Calculated properties

Within r2SCAN+U, Cd6FeO8 (I4/mmm) is found to have an electrons per atom (filled shells, Cd 4d) of 9.9, a band centre from the valence band top (filled shells, Cd 4d) of -7.16 eV, an electrons per atom (filled shells, Fe 3d) of 5.6, a band centre from the valence band top (filled shells, Fe 3d) of -6.04 eV, an electrons per atom (filled shells, O 2p) of 5.2 and a band centre from the valence band top (filled shells, O 2p) of -2.74 eV.
Within r²SCAN, Ta2Co2Rh (P4/mbm) is found to have a field gradient Vzz (Ta) of 6.71 ×10²¹ V/m², a field gradient's asymmetry (Ta) of 0.32, a quadrupole coupling size (Ta) of 514 MHz, a highest NQR line (Ta) of 109 MHz, a field gradient Vzz (Co) of 7.75 ×10²¹ V/m² and a field gradient's asymmetry (Co) of 0.21.
Nb5W2 (I4/mmm) was studied in r²SCAN (remark: metallic, and in good metals electrons carry most of the heat), where its bulk over shear modulus equals 4.16, its longitudinal sound speed equals 4.90 km/s, its transverse sound speed equals 2.09 km/s, its mean sound speed equals 2.36 km/s, its Debye temperature equals 272 K and its minimum lattice thermal conductivity equals 0.76 W/(m K).
La6Ir2PtN (P21/c) was studied in r²SCAN, where its plasma frequency equals 1.78 eV, its rms Fermi velocity equals 2.01 ×10⁵ m/s, its resistivity times mean free path equals 34.3 ×10⁻¹⁶ Ω m², its lowest plasma frequency equals 1.68 eV, its highest plasma frequency equals 1.91 eV and its resistivity times mean free path along best axis equals 30.6 ×10⁻¹⁶ Ω m².
Within r2SCAN+rVV10, Ca4BiAs2 (I-42d) is found to have a states at the Fermi level per eV per atom of its element (Ca 3d) of 0.28, a states at the Fermi level per eV per atom of its element (Bi 6s) of 0.005, a states at the Fermi level per eV per atom of its element (Bi 6p) of 1.57, a states at the Fermi level per eV per atom of its element (As 4s) of 0.006 and a states at the Fermi level per eV per atom of its element (As 4p) of 0.95.
Ag2CdSiTeS3 (Cm) was studied in HSE06 + SOC, where its undoped Seebeck coefficient (best conducting, 900 K) equals -216 μV/K, its undoped Seebeck coefficient (second, 900 K) equals -737 μV/K and its undoped Seebeck coefficient (third, 900 K) equals -692 μV/K.
Sc3IrO6 (R-3) (evaluated at temperature T = 300 K) was studied in r²SCAN, where its frequency below which heat is carried in 100 nm grains (50%) equals 89 cm-1 and its frequency below which heat is carried in 100 nm grains (90%) equals 267 cm-1.
Within r²SCAN, BiMg2IrO8 (Cmmm) (evaluated at temperature T = 300 K) is found to have a median speed (heat carriers along the best direction) of 3.1 km/s and a median lifetime (heat carriers along the best direction) of 16 ps.
NaCl-type scandium(II) oxide was studied in r²SCAN, where its interband ε2 (0.5 eV) equals 4.2, its interband ε2 (0.75 eV) equals 3.6, its interband ε2 (1 eV) equals 2.7, its interband ε2 (1.25 eV) equals 2.1, its interband ε2 (1.5 eV) equals 1.6 and its interband ε2 (2 eV) equals 1.1.
Ti2Cr4Si3C3 (C2/c) was studied in r²SCAN, where its mean Bader basin volume (Ti) equals 9.2 Å³, its mean Bader basin volume (Cr) equals 9.0 Å³, its mean Bader basin volume (Si) equals 16.5 Å³ and its mean Bader basin volume (C) equals 10.1 Å³.
Zr5Nb (C2/m) was studied in MACE-MPA-0 (machine-learned potential) (remark: without LO-TO splitting), where its highest zone-center phonon frequency equals 136 cm⁻¹.
KSc2Te4 (P2/m) was studied in r²SCAN, where its volume equals 36 Å³ per atom.